MACE-MPA-0 (machine-learned potential) predicts that BiZn4Ba2P3 [C222, #21] (remark: doubtful: it relaxed to a cell whose proportions differ from the given one's by over 8%) has a vt (polycrystal) of 1.719 km s⁻¹ and a Debye temperature from elastic wave velocities of 204.0 K.

SevenNet-0 (machine-learned potential) gives Co4Ir2Fe [Amm2, #38] a vt (polycrystal) of 2.159 km s⁻¹ and a Debye temperature from elastic wave velocities of 316.1 K.

DFT-PBEsol gives Zr4As3N [Pm-3m, #221] a vt (polycrystal) of 3.212 km s⁻¹ and a Debye temperature from elastic wave velocities of 407.0 K.

PET-MAD-S 1.6 (machine-learned potential) predicts that Nb10GaGe [C2/m] has a vt (polycrystal) of 2.308 km s⁻¹ and a Debye temperature from elastic wave velocities of 297.4 K.

DFT-PBEsol predicts that BiAg2NaBr4Cl2 [P1, #1] has a vt (polycrystal) of 1.067 km s⁻¹ and a Debye temperature from elastic wave velocities of 118.6 K.

PET-OMat-S (machine-learned potential) gives ordered Sr0.5Ca0.5MoO4 [I-4, #82] a vt (polycrystal) of 2.665 km s⁻¹ and a Debye temperature from elastic wave velocities of 365.2 K.

HISS gives Zr2AlIn [Pmmm] a vt (polycrystal) of 3.154 km s⁻¹ and a Debye temperature from elastic wave velocities of 381.1 K.

DFT-HSE06 predicts that AgRuAu2 [I-4m2] has a vt (polycrystal) of 1.458 km s⁻¹ and a Debye temperature from elastic wave velocities of 191.2 K.

PET-OMAD-S (machine-learned potential) gives ordered PdAl1.75In0.25 [P-43m, #215] a vt (polycrystal) of 2.429 km s⁻¹ and a Debye temperature from elastic wave velocities of 313.6 K.